When KAg2Zn2Cl7 (R32) is calculated with hybrid DFT (HSE06), the calculated least direct gap is 4.61 eV and the calculated band gap with spin-orbit coupling is 4.52 eV.